DFT results

Crystal	Symmetry	Functional	Result
strontium iron platinum germanide Sr$_2$FePt$_4$Ge$_3$	P$\bar{4}$m2	r2SCAN	unit cell volume (Z = 1) 194.4 Å³
RbKPdTeO$_5$	C2/m	r2SCAN	unit cell volume 682.6 Å³; number of atoms in the cell 36; volume per atom 18.96 Å³
stannite Cu$_2$MnSnS$_4$	-	r2SCAN	unit cell volume (16 atoms) 325.1 Å³; volume per atom 20.32 Å³
Y2N	R-3m	HSE06+D3(BJ)	unit cell volume (hexagonal axes, Z = 6) 360.2 Å³
Cd5NiO6	C2/m	r2SCAN	unit cell volume 296.7 Å³; number of atoms in the cell 24; volume per atom 12.36 Å³
ScBN2	Amm2	SevenNet-0 (machine-learned potential)	unit cell volume 309.0 Å³; number of formula units Z 8
PbSnS2	Pmc21	HSE06+D3	unit cell volume 191.9 Å³; number of formula units Z 2
scandium gallium aluminum nitride ScGaAl$_2$N$_4$	Cm	PBE	unit cell volume 190.4 Å³; number of formula units Z 2; volume per atom 11.90 Å³
LaAu2Zn2B	P4/mmm	HSE06	unit cell volume 109.9 Å³; number of formula units Z 1
Ag4PbP12	P21/c	r2SCAN	unit cell volume 696.3 Å³; number of formula units Z 2; volume per atom 20.48 Å³
Mo3Co2Ni	P-6m2	PET-OMat-S (machine-learned potential)	unit cell volume (6 atoms) 79.57 Å³
sodium silver bismuth oxide NaAg$_3$Bi$_2$O$_6$	P$\bar{6}$c2	r2SCAN	unit cell volume 400.3 Å³; number of atoms in the cell 24
InScO3	R3c	PBEsol	unit cell volume (hexagonal axes, Z = 6) 363.9 Å³
Cu$_2$CdSiO$_4$	P$\bar{3}$m1	MACE-MPA-0 (machine-learned potential)	unit cell volume 96.90 Å³; number of formula units Z 1
ordered In$_{0.5}$Ga$_{1.5}$O$_3$	R3	PET-OMAD-S+D3(BJ) (machine-learned potential)	unit cell volume (hexagonal axes, 30 atoms) 307.9 Å³; volume per atom 10.26 Å³
BeZn$_3$TeS$_3$	R3m	SCAN+rVV10	unit cell volume (hexagonal axes) 477.1 Å³; number of atoms in the cell 24